We ran r2SCAN+rVV10 on trigonal Sn2MoS3Te3 (space group P3m1) and found that its lowest optical phonon at the zone centre (negative if imaginary) is 15.93 cm⁻¹.
We ran DFT-r2SCAN on tetragonal BeNa2SnS4 (space group I-4) and found that its lowest optical phonon at the zone centre (negative if imaginary) is 91.75 cm⁻¹, its mean electronic relative permittivity is 4.445, its long-wavelength refractive index (mean over directions) is 2.108 and its birefringence (extraordinary less ordinary index) is 0.019.